Simulation summary

crystal  symmetry  functional  result
platinum(IV) sulfide  Pa-3  PW91  conventional cell volume 205.7 Å³; number of atoms in the cell 12
AgZr₂Hf  P4/mmm  r2SCAN  cell volume (4 atoms) 85.51 Å³; volume per atom 21.38 Å³
HfCaF₆  Fm-3m  HSE06  volume of the conventional unit cell (Z = 4) 621.4 Å³
Cs₃Ge  C2  r2SCAN  cell volume V 2516 Å³; number of atoms in the cell 32
Nb₂AgBa₃O₉  C2/m  r2SCAN  conventional cell volume (30 atoms) 435.6 Å³; volume per atom 14.52 Å³
BeBaPH  P3m1  r2SCAN+D4  conventional cell volume 68.91 Å³; number of formula units Z 1
C14 Mn₂Hf  P6₃/mmc  MACE-MPA-0 (a learned potential that was trained on PBE), at its own relaxed structure and not DFT's  unit cell volume (12 atoms) 170.4 Å³
PdMgLi₂O₃  Pmmm  r2SCAN  unit cell volume 70.70 Å³; number of atoms in the cell 7